Computed values

r²SCAN run on BaSrZn2 (space group R3m) finished: unit-cell volume (hexagonal axes) = 445.8 Å³, number of formula units Z = 3
SevenNet-0+D3(BJ) (machine-learned potential) run on InGa3As4 (space group Pm) finished: cell volume (8 atoms) = 193.9 Å³, volume per atom = 24.23 Å³
r²SCAN run on Cu2C2N2TeSe (space group P3m1) finished: unit cell volume = 345.2 Å³, number of atoms in the cell = 16, volume per atom = 21.57 Å³
GGA-PBEsol run on CuAlS2 (space group P-4m2) finished: unit cell volume (4 atoms) = 72.18 Å³, volume per atom = 18.05 Å³
HSE run on Ag2CdGeSe2Te2 (space group P1) finished: volume of the conventional unit cell (Z = 1) = 235.1 Å³
LDA run on 1T-SnSSe finished: unit cell volume = 69.17 Å³, number of formula units Z = 1
GGA-PBEsol run on SrPb2SnTe4 (space group P4/mmm) finished: unit cell volume (Z = 1) = 269.5 Å³
GGA-PBEsol run on SrCaNb2O6 (space group P4/mmm) finished: cell volume (10 atoms) = 130.0 Å³